DFT results

When Y6RhIr5 [Cmmm] is calculated with DFT (r2SCAN), the Fermi-level DOS including spin-orbit effects is 0.28 per eV per atom and the cohesive energy with SOC is 5.99 eV/atom. When AlB2-type CrB2 (double counting: fixed, bands: r2scan, kelvin: 600) is calculated with r²SCAN+DMFT at 600 K with a fixed double counting, the DMFT magnetic-ion character of the band-edge states (lesser of the two edge values, 0 if there is no gap or a broad band defines it) is 0.00 %. We ran DFT (r2SCAN) on the CoIr/amorphous Al2O3 interface (remark: a learned potential made the glass; this method failed a lab check: effective work function on HfO₂) and found that its gate electrode EWF is 4.83 eV. We ran DFT (r2SCAN) on SnZn2Ag9 [P4/mmm, #123] and found that its ratio of absorption cross-section to particle volume for a small sphere suspended in water at wavelengths of 400 to 700 nm is 25 μm²/μm³ and its ratio of absorption cross-section to particle volume for a small sphere suspended in water at wavelengths of 700 to 1350 nm is 1.6 μm²/μm³.